thallium barium telluride Tl<sub>2</sub>BaTe<sub>2</sub> (space group R-3m)
functional: derived from the RPA on the volume (on r2SCAN's orbitals)
mass density ρ within the random phase approximation (RPA): 6.887 g/cm3